Simulation summary

[r²SCAN] BaH8IrMg2 (P-3m1, No. 164): unit cell volume = 134.5 Å³, number of atoms in the cell = 12
[r²SCAN] F6RuSr (P-1, No. 2): unit cell volume = 102.7 Å³, number of atoms in the cell = 8
[r²SCAN] CuFe3O (Pm-3m, No. 221): unit cell volume = 55.51 Å³, number of formula units Z = 1
[r²SCAN] Ag2Cr2S6Sb (C2/m, No. 12): unit cell volume = 499.8 Å³, number of formula units Z = 2